Compound; Space group; Method; Result
Ga2Au2Sb; P6_3/mmc, no. 194; DFT-PBEsol; "unit cell volume (10 atoms) 206.1 Å³; volume per atom 20.61 Å³"
SnGe5N8; R-3m, no. 166; DFT (LDA); "volume of the unit cell (hexagonal axes) 432.0 Å³; number of formula units Z 3; volume per atom 10.29 Å³"